First-principles data

Compound & Symmetry & System & Theory & Result \\
\hline
hcp Ni & - & - & LDA & frequency of the lowest Γ-point optical mode (negative values denote imaginary frequencies) 162.3 1/cm \\
ferroelectric orthorhombic HfO2 & - & complex formed by a Zr substitutional on Hf and an Y substitutional on Hf & HSE06 & binding energy for (Y_Hf–Zr_Hf)^{×} from Y_Hf^{×} + Zr_Hf^{×} (> 0 is attractive) 0.00 eV; binding energy for (Y_Hf–Zr_Hf)′ from Y_Hf′ + Zr_Hf^{×} (> 0 is attractive) 0.01 eV \\
Tl2CuVSe4 & C2 & - & r²SCAN & ion-clamped dielectric constant (r²SCAN) 9.00 \\
AgSnF5·H2O & #7 & - & a fit to the RPA's screening (on r²SCAN's bands) & screening parameter 1.40 Å⁻¹ \\
CoIn & #221 & - & r²SCAN+SOC & electronic density of states near the Fermi level (within about 0.2 eV) 0.616 states/eV per atom; largest single-site spin moment (m_max) 0.923 μ_B; highest atom-resolved orbital moment mL in absolute value 0.039 μ_B \\
La3Pd2CuIn3 & P31m & - & r²SCAN & unit-cell edge length a 7.723 angstrom; c-axis length 4.168 angstrom \\
Mg3In2Ga2 & P-1 & - & r²SCAN & ⟨V_Bader⟩(Mg) 8.4 Å3; ⟨V_Bader⟩(In) 35.3 Å3; ⟨V_Bader⟩(Ga) 27.8 Å3 \\
Pd2Si(11-21) [P-62m] on top of SrMg(100) [Pm-3m] & - & - & r²SCAN+rVV10 & interfacial work of separation 2.26 J m-2; shortest nearest-neighbour distance across the interface 2.56 angstrom; CPD 1.69 eV \\
ordered Mg0.75Zn0.25S & #215 & - & r²SCAN & lattice contribution to the c-axis thermal conductivity at room temperature from Boltzmann transport theory at the r2SCAN level 17.73 W m⁻¹ K⁻¹ \\
Zn2GaAsN4 & #82 & - & derived from a search for surface states (r²SCAN) & bulk bandgap retention at the surface with a semilocal functional 31 % \\
Ba3Pd7B2 & R-3m & - & r²SCAN & unscreened free-carrier plasma energy ħω_p 2.54 eV; lowest principal unscreened plasma frequency 2.19 eV; lowest bulk plasmon energy 15.81 eV; solar absorptivity of the opaque material 50 %; luminous transmittance T_lum for a 10 nm thin film 31 %; spectral width of the hyperbolic regime 0.00 eV \\
WMoSSe3 & #11 & P = 0.5 GPa & HSE06@PBE & calculated minimum vertical band gap 1.685 eV \\
CsV2Br6 & #12 & - & HSE06 & calculated direct band gap 1.14 eV \\
BaCu2Au3 & #191 & - & r²SCAN & optical absorption per unit volume of a small spherical particle in water between 400 and 700 nm 31 μm²/μm³; optical absorption per unit volume of a small spherical particle in water between 700 and 1350 nm 4.3 μm²/μm³ \\
pyrophanite (MnTiO3) & #148 & - & r²SCAN+U & lowest optical phonon frequency 164 1/cm \\
27R-SiC & #160 & under uniaxial strain of +3% in the [1-100] direction & HSE06 & frequency of the lowest Γ-point optical mode (negative values denote imaginary frequencies) 101.4 1/cm \\